compound  symmetry  functional  largest principal refractive index in the long-wavelength limit  single-oscillator energy E$_{0}$ [eV]
LaSiTe$_{3}$  P2$_{1}$/c  r²SCAN with the gap of HSE06, with independent particles  2.99  4.4